DFT results

Calculations on Pt2CaKP2 (space group P-6m2, #187) with DFT-PBE yield a unit cell volume of 135.1 Å³ and a number of formula units Z of 1.
With DFT-r2SCAN, we obtain for La5Th3Ge6 (space group P1) a unit cell volume of 397.0 Å³ and a number of atoms in the cell of 14.
Calculations on Sc2CS (space group P3m1, #156) with DFT-PBE yield a unit cell volume (4 atoms) of 80.00 Å³.
Calculations on Li5Se (space group P-62m) with vdW-DF2 yield a unit cell volume (6 atoms) of 105.9 Å³.
With r²SCAN+rVV10, we obtain for Al12Cs3O5N9 (space group P-42m, #111) a unit cell volume of 513.0 Å³, a number of atoms in the cell of 29 and a volume per atom of 17.69 Å³.
Calculations on Cr2HfC2 (space group R-3m, #166) with MACE-MPA-0 (machine-learned potential) yield a unit cell volume (hexagonal axes, Z = 3) of 163.9 Å³ and a volume per atom of 10.93 Å³.
Calculations on Ga5ZnNiCo (space group Pmn21, #31) with r²SCAN+rVV10 yield a unit cell volume (Z = 2) of 240.5 Å³ and a volume per atom of 15.03 Å³.
Calculations on PtSnTe4 (space group P-1, #2) with rev-vdW-DF2 yield a unit cell volume of 173.3 Å³ and a number of atoms in the cell of 6.
With DFT-PBEsol, we obtain for BiAcLi2RbSb (space group C2/m, #12) a unit cell volume (24 atoms) of 763.5 Å³ and a volume per atom of 31.81 Å³.
Calculations on Cm2ZrO5 (space group C2/c) with DFT-r2SCAN yield a unit cell volume (32 atoms) of 464.6 Å³.
Calculations on Be12Mo (space group I4/mmm, #139) with DFT-r2SCAN yield a unit cell volume (26 atoms) of 218.1 Å³.
With DFT-r2SCAN, we obtain for Ga4Al2O9 (space group P-3c1) a unit cell volume (30 atoms) of 278.4 Å³ and a volume per atom of 9.280 Å³.
With PET-OMat-S (machine-learned potential), we obtain for Ca4Se3 (space group R-3m, #166) a unit cell volume (hexagonal axes) of 617.8 Å³ and a number of formula units Z of 3.
With DFT-PBE, we obtain for Sr2CuCBr (space group P4/mmm, #123) a unit cell volume (Z = 1) of 117.4 Å³.
With GFN1-xTB (tight binding), we obtain for ordered W0.25Mo0.75Se2 (space group Pmm2, #25) (remark: doubtful: it relaxed to a cell whose proportions differ from the given one's by over 8%) a unit cell volume (12 atoms) of 236.9 Å³ and a volume per atom of 19.74 Å³.
Calculations on eta-Cu2Ti4O with DFT-r2SCAN yield a unit cell volume of 1477 Å³ and a number of formula units Z of 16.